First-principles data

When ZnIn2SeS3 [P1, no. 1] is calculated with r²SCAN+rVV10, the unit cell volume is 171.1 Å³ and the number of atoms in the cell is 7.
When CsTlP2S6 [Imm2, no. 44] is calculated with DFT (PBEsol), the volume of the conventional unit cell is 536.0 Å³ and the number of atoms in the cell is 20.